First-principles data

TaCo [Pm-3m]; r2SCAN meta-GGA; unit-cell volume: 28.96 Å³; number of formula units Z: 1; volume per atom: 14.48 Å³
V4MnFe2 [Cmmm]; r2SCAN meta-GGA; cell volume V (28 atoms): 360.9 Å³
Pb4GeSn3 [Cmm2]; DFT-LDA; volume of the unit cell: 536.9 Å³; number of formula units Z: 2
WReSe2Te2 [P-6m2]; rev-vdW-DF2; unit cell volume: 134.4 Å³; number of formula units Z: 1